Computed values

When Rh7Ir3 intermetallic (C2/m) is calculated with GGA-PBEsol, the bulk modulus is 325 GPa.
When the (11-20) surface of wurtzite GaN (P63mc) is calculated with r²SCAN+rVV10, the surface energy is 2.19 J/m2.
We ran r2SCAN meta-GGA on Y6Ga2Al intermetallic (P-62m) and found that its electrons per atom (filled shells, Y 4d) is 2.0, its band centre from the Fermi level (filled shells, Y 4d) is -1.19 eV, its electrons per atom (filled shells, Ga 4s) is 1.2, its band centre from the Fermi level (filled shells, Ga 4s) is -5.89 eV, its electrons per atom (filled shells, Ga 4p) is 2.6 and its band centre from the Fermi level (filled shells, Ga 4p) is -1.25 eV.
We ran r2SCAN meta-GGA on CaHf4Ir5 intermetallic (P4/mmm) and found that its width of hyperbolic range is 0.00 eV and its mean interband ε2 from 800 to 2500 nm is 41.
We ran r²SCAN with HSE06 band edges on Cd on ZnO(0001) (remark: this method failed its lab check) and found that its electron barrier is -0.54 eV and its hole barrier is 3.04 eV.
When the gold gallium telluride AuGa5Te8 (P-42m) is calculated with r²SCAN+rVV10, the nearest neighbours (Ga–Te) is 2.61 Å and the nearest neighbours (Au–Te) is 2.71 Å.
We ran r2SCAN meta-GGA on Ac3CuAl2O9 (P-3m1) and found that its electron mass (in the ab plane) is 1.8 m_e and its electron mass (along c) is 2.2 m_e.
When LaHP2O7·3H2O (Aea2) is calculated with r²SCAN+rVV10, the energy above hull is 19 meV/atom, the cohesive energy is 4.78 eV/atom and the density is 2.93 g/cm³.
When AuAsO4 (C2/c) is calculated with r2SCAN meta-GGA, the elastic constant (C46) is 1.9 GPa.
We ran r²SCAN+rVV10 on RbSbS2 (P-1) and found that its electron density of states mass is 2.7 m_e, its effective density of conduction states at 300 K is 1.1e+20 per cm³, its distance to the next conduction band is 0.04 eV, its hole mass is 4.9 m_e, its hole density of states mass is 5.4 m_e and its effective density of valence states at 300 K is 3.1e+20 per cm³.
When the strontium plutonium hydride SrPu2H8 (C2/m) is calculated with HSE06 hybrid DFT, the calculated least direct gap is 2.78 eV.
When a Ga-site vacancy (v(Ga)) in gallium vanadate (Cmcm) is calculated with r²SCAN with HSE06 band edges (remark: further charges may be stable), the transition level above valence band (-1/-2) is 1.67 eV, the transition level below conduction band (-1/-2) is 3.09 eV, the transition level above valence band (-2/-3) is 1.75 eV and the transition level below conduction band (-2/-3) is 3.01 eV.